BaCu3O4 (Cmmm)
functional: PBEsol+DMFT
linear specific heat coefficient γ: 22.408 mJ/(mol K²)

PrV2Al20 (Fd-3m)
functional: r²SCAN
energy above the hull (EAH): 0.0 meV atom⁻¹
density of states at the Fermi level: 0.36 per eV per atom
unenhanced Sommerfeld coefficient γ: 19.3 mJ/(mol K²)
density: 3.43 g/cm³
experiment: Sommerfeld coefficient = 897 mJ/(mol K²) (approximate, normal state above 0.7 K)